Computed values

[r2SCAN+U+rVV10] NiPNO5 (Pmn21, #31): cell volume V = 221.1 Å³, number of formula units Z = 2, volume per atom = 13.82 Å³
[r2SCAN+rVV10] KLaS2 (potassium lanthanum sulfide) (P-3m1, #164): cell volume V (4 atoms) = 116.8 Å³, volume per atom = 29.20 Å³
[GFN1-xTB (tight binding)] ZrMoS4 (Pmmn, #59) (remark: doubtful: it relaxed to a cell whose proportions differ from the given one's by over 8%): cell volume V = 233.9 Å³, number of atoms in the cell = 12, volume per atom = 19.49 Å³
[DFT-LDA] Y6Ge3Se2S (C2/m, #12): cell volume V = 545.5 Å³, number of atoms in the cell = 24
[r2SCAN meta-GGA] RhCu6Au2 (Amm2, #38): cell volume V = 240.8 Å³, number of formula units Z = 2
[PET-MAD-S 1.6 (machine-learned potential)] normal spinel magnesium thioindate: cell volume V (56 atoms) = 1258 Å³
[PET-MAD-S 1.6 (machine-learned potential)] hexagonal CsMgCl3 (P63/mmc): cell volume V (10 atoms) = 285.8 Å³
[PET-OMat-S (machine-learned potential)] CdPbTe2 (R3m, #160): cell volume V (hexagonal axes, 12 atoms) = 505.6 Å³, volume per atom = 42.13 Å³
[HSE06 hybrid DFT] CaMg3O12 (C2, #5): cell volume V (Z = 2) = 323.5 Å³
[MACE-MPA-0+D3(BJ) (machine-learned potential)] Zn4InGaO7 (P63/mmc, #194): cell volume V = 314.5 Å³, number of atoms in the cell = 26, volume per atom = 12.10 Å³
[r2SCAN meta-GGA] WSiO4 (C2/m, #12): cell volume V = 225.1 Å³, number of atoms in the cell = 24
[r2SCAN+rVV10] La2GaN3 (C2/c): cell volume V (48 atoms) = 739.7 Å³, volume per atom = 15.41 Å³
[B3LYP] argutite (germanium(IV) oxide): cell volume V (Z = 2) = 57.18 Å³
[r2SCAN meta-GGA] MgCdHg2Te4 (P-42m): cell volume V (8 atoms) = 279.9 Å³
[vdW-DF-cx] AuAg3Sn4 (Pmma, #51): cell volume V = 371.7 Å³, number of atoms in the cell = 16
[MACE-MPA-0 (machine-learned potential)] SrAu3Ga (P4/nmm, #129): cell volume V (10 atoms) = 230.7 Å³